First-principles data

formula, symmetry, method, result
In₂AlGaTe₆, P1, PET-MAD-S 1.6 (machine-learned potential), unit cell volume 344.7 Å³; number of atoms in the cell 10; volume per atom 34.47 Å³
KTiO2(OH)·H2O, P1, HSE, conventional cell volume (36 atoms) 452.5 Å³